Computed values

We ran DFT (r2SCAN) on CoMgYLa2 (P4/mmm) and found that its energy of formation is -0.02 eV/atom.

We ran a hydrogen-like model (on r2SCAN's band mass) on Si substituting for Ga (Si_Ga) in ordered Ga0.75Al0.25P (P-43m) (remark: a hydrogen-like estimate) and found that its defect's donor level by HSE06, below the conduction-band bottom is 0.04 eV and its defect's deepest level by HSE06, from the nearer band edge is 0.04 eV.

When ordered Zr2Ge0.5Si0.5 (I422) ((100)-plane biaxial strain: -4.5%) is calculated with MACE-MPA-0 (machine-learned potential), the volume is 18.7 Å³/atom.

We ran DFT (r2SCAN) on FeYB4 (Pbam) and found that its bulk modulus is 195 GPa.